a-Si–O–N (34.9 at.% Si, 56 at.% O and 9.1 at.% N) by r2SCAN+rVV10 (remark: a learned potential made the glass; the cells have voids) → harmonic specific heat at 100 K 0.238 J/g·K, harmonic specific heat at 150 K 0.389 J/g·K, harmonic specific heat at 200 K 0.519 J/g·K, harmonic specific heat at 250 K 0.629 J/g·K, harmonic specific heat at 300 K 0.724 J/g·K, harmonic specific heat at 400 K 0.868 J/g·K
a-Al–Si–La–O (25.9 at.% Al, 6.6 at.% Si, 6.2 at.% La and 61.3 at.% O) by r2SCAN+rVV10 (remark: a learned potential made the glass) → harmonic specific heat at 100 K 0.210 J/g·K, harmonic specific heat at 150 K 0.338 J/g·K, harmonic specific heat at 200 K 0.447 J/g·K, harmonic specific heat at 250 K 0.535 J/g·K, harmonic specific heat at 300 K 0.606 J/g·K, harmonic specific heat at 400 K 0.704 J/g·K
a-Hf–Ti–Al–Zr–O (14.4 at.% Hf, 10.6 at.% Ti, 5.1 at.% Al, 4.1 at.% Zr and 65.8 at.% O) by r2SCAN+rVV10 (remark: a learned potential made the glass) → harmonic specific heat at 100 K 0.149 J/g·K, harmonic specific heat at 150 K 0.234 J/g·K, harmonic specific heat at 200 K 0.302 J/g·K, harmonic specific heat at 250 K 0.355 J/g·K, harmonic specific heat at 300 K 0.393 J/g·K, harmonic specific heat at 400 K 0.444 J/g·K
a-Si₂₅.₇Ti₇.₇O₆₆.₇ by r2SCAN+rVV10 (remark: a learned potential made the glass) → harmonic specific heat at 500 K 0.924 J/g·K, harmonic specific heat at 600 K 0.981 J/g·K
amorphous Zr57Mg29La14 oxide by r2SCAN+rVV10 (remark: a learned potential made the glass) → harmonic specific heat at 100 K 0.187 J/g·K, harmonic specific heat at 150 K 0.296 J/g·K, harmonic specific heat at 200 K 0.380 J/g·K, harmonic specific heat at 250 K 0.440 J/g·K, harmonic specific heat at 300 K 0.483 J/g·K, harmonic specific heat at 400 K 0.537 J/g·K
amorphous Al60Si40 oxynitride with 50% N by r2SCAN+rVV10 (remark: a learned potential made the glass) → harmonic specific heat at 100 K 0.196 J/g·K, harmonic specific heat at 150 K 0.361 J/g·K, harmonic specific heat at 200 K 0.510 J/g·K, harmonic specific heat at 250 K 0.637 J/g·K, harmonic specific heat at 300 K 0.741 J/g·K, harmonic specific heat at 400 K 0.892 J/g·K
a-SiB₃ (2.494 g/cm3) by r2SCAN+rVV10 (remark: a learned potential made the glass) → harmonic specific heat at 500 K 1.31 J/g·K, harmonic specific heat at 600 K 1.40 J/g·K
a-B–Si–O–N (28.7 at.% B, 14.2 at.% Si, 28.6 at.% O and 28.6 at.% N) by r2SCAN+rVV10 (remark: a learned potential made the glass) → harmonic specific heat at 500 K 1.14 J/g·K, harmonic specific heat at 600 K 1.24 J/g·K
amorphous W59Mo33Ta8 by r2SCAN (remark: a learned potential made the glass; some cells are partly ordered) → harmonic specific heat at 100 K 0.112 J/g·K, harmonic specific heat at 150 K 0.135 J/g·K, harmonic specific heat at 200 K 0.146 J/g·K, harmonic specific heat at 250 K 0.151 J/g·K, harmonic specific heat at 300 K 0.154 J/g·K, harmonic specific heat at 400 K 0.157 J/g·K
a-In₂₄.₄Ga₁₅.₆O₆₀ by r2SCAN+rVV10 (remark: a learned potential made the glass) → harmonic specific heat at 500 K 0.464 J/g·K, harmonic specific heat at 600 K 0.478 J/g·K
amorphous N36C35Si29 at 2.783 g/cm³ by r2SCAN+rVV10 (remark: a learned potential made the glass) → harmonic specific heat at 500 K 1.05 J/g·K, harmonic specific heat at 600 K 1.14 J/g·K
a-SiB:H (53 at.% Si, 34 at.% B and 13 at.% H, 2.191 g/cm3) by r2SCAN+rVV10 (remark: a learned potential made the glass) → harmonic specific heat at 100 K 0.276 J/g·K, harmonic specific heat at 150 K 0.458 J/g·K, harmonic specific heat at 200 K 0.615 J/g·K, harmonic specific heat at 250 K 0.743 J/g·K, harmonic specific heat at 300 K 0.844 J/g·K, harmonic specific heat at 400 K 0.985 J/g·K
a-Ti–Nb–O (17.7 at.% Ti, 13.4 at.% Nb and 68.9 at.% O) by r2SCAN+rVV10 (remark: a learned potential made the glass) → harmonic specific heat at 500 K 0.685 J/g·K, harmonic specific heat at 600 K 0.711 J/g·K
a-SiN:H (68 at.% Si, 12 at.% N and 20 at.% H, 2.341 g/cm3) by r2SCAN+rVV10 (remark: a learned potential made the glass) → harmonic specific heat at 500 K 0.962 J/g·K, harmonic specific heat at 600 K 1.01 J/g·K
a-Sn₁₅.₅In₁₁.₄Ga₁₀O₆₃.₁ by r2SCAN+rVV10 (remark: a learned potential made the glass) → harmonic specific heat at 100 K 0.166 J/g·K, harmonic specific heat at 150 K 0.247 J/g·K, harmonic specific heat at 200 K 0.309 J/g·K, harmonic specific heat at 250 K 0.356 J/g·K, harmonic specific heat at 300 K 0.390 J/g·K, harmonic specific heat at 400 K 0.434 J/g·K
a-La–Y–Ba–O (29.7 at.% La, 7.3 at.% Y, 3.7 at.% Ba and 59.3 at.% O) by r2SCAN+rVV10 (remark: a learned potential made the glass) → harmonic specific heat at 100 K 0.181 J/g·K, harmonic specific heat at 150 K 0.252 J/g·K, harmonic specific heat at 200 K 0.297 J/g·K, harmonic specific heat at 250 K 0.326 J/g·K, harmonic specific heat at 300 K 0.345 J/g·K, harmonic specific heat at 400 K 0.366 J/g·K